Calculated properties

[r2SCAN meta-GGA] yavapaiite-type BaZr(PO4)2 (001) surface, outermost layer half a plane of Ba, subsurface O: shift of the outer Ba atoms toward the vacuum, relative to the slab midplane = -0.33 Å
[r2SCAN meta-GGA] Nb2CP MAX phase (10-10) surface, outermost layer P (out of Nb2P), subsurface 2 Nb (out of Nb2P) and 2 C: shift of the outer P atoms toward the vacuum, relative to the slab midplane = 0.01 Å
[r²SCAN+rVV10] Sr2BiGeS5 (100) surface (Cmc21, #36), outermost layer Sr2BiGeS5, subsurface Sr2BiGeS5: shift of the outer Ge atoms toward the vacuum, relative to the slab midplane = 0.04 Å, shift of the outer Sr atoms toward the vacuum, relative to the slab midplane = -0.29 Å, shift of the outer Bi atoms toward the vacuum, relative to the slab midplane = -0.21 Å
[r2SCAN meta-GGA] Ti9O2N4 (11-23) surface (P-3c1, #165), outermost layer half a plane of O2N4, subsurface 9 Ti: shift of the outer N atoms toward the vacuum, relative to the slab midplane = -0.26 Å, shift of the outer O atoms toward the vacuum, relative to the slab midplane = -0.23 Å
[r2SCAN meta-GGA] Zr8Si (I4/mmm), (100) surface, ending in Zr over 2 Zr: shift of the outer Zr atoms toward the vacuum, relative to the slab midplane = -0.19 Å
[r2SCAN meta-GGA] cubic Laves phase ZrNi2 (100) surface, outermost layer half a plane of Zr, subsurface 2 Ni: shift of the outer Zr atoms toward the vacuum, relative to the slab midplane = -0.39 Å
[r²SCAN+rVV10] AgZn2InTe4 (001) surface (I-42m, #121), outermost layer half a plane of Zn, subsurface 2 Te: shift of the outer Zn atoms toward the vacuum, relative to the slab midplane = -1.42 Å
[r2SCAN meta-GGA] Hf4NbC5 (10-11) surface (R-3m, #166), outermost layer half a plane of C, subsurface Hf, C, Hf, C and Nb: shift of the outer C atoms toward the vacuum, relative to the slab midplane = -0.15 Å
[r2SCAN meta-GGA] barium cuprate (BaCuO2) (Cmcm, #63), (010) facet, outermost layer O, subsurface Ba: shift of the outer O atoms toward the vacuum, relative to the slab midplane = -0.03 Å
[r2SCAN meta-GGA] BaNb4O11 (10-12) surface (P6322, #182), outermost layer O, subsurface O and 2 Nb: shift of the outer O atoms toward the vacuum, relative to the slab midplane = -0.17 Å
[r2SCAN meta-GGA] Ba3Sc2O6 (001) surface (I4/mmm, #139), outermost layer O, subsurface Ba: shift of the outer O atoms toward the vacuum, relative to the slab midplane = -0.04 Å
[r²SCAN+rVV10] Ba3O (Cmme), (010) surface, ending in half a plane of Ba over Ba and O: shift of the outer Ba atoms toward the vacuum, relative to the slab midplane = -0.11 Å
[r2SCAN meta-GGA] Ba2RhPdIn6 (Immm), (101) surface, ending in half a plane of Pd over 2 In: shift of the outer Pd atoms toward the vacuum, relative to the slab midplane = -0.90 Å
[r2SCAN meta-GGA] ScHf2Zr3N6 (C2/m), (001) surface, ending in half a plane of ScHf2 over 3 N: shift of the outer Sc atoms toward the vacuum, relative to the slab midplane = -0.13 Å, shift of the outer Hf atoms toward the vacuum, relative to the slab midplane = -0.24 Å
[r2SCAN meta-GGA] orthorhombic perovskite calcium ruthenium trioxide (100) surface, outermost layer 2 O, subsurface Ca: shift of the outer O atoms toward the vacuum, relative to the slab midplane = -0.15 Å
[r²SCAN+rVV10] TeSe2 (0001) surface (R-3m, #166), outermost layer Se, subsurface Te: shift of the outer Se atoms toward the vacuum, relative to the slab midplane = -0.01 Å